When C4H6As10 in P21/c is calculated with r²SCAN+D3(BJ), the shortest distance from As to its first shell of neighbours is 1.510 Å and the longest distance from As to its first shell of neighbours is 1.936 Å.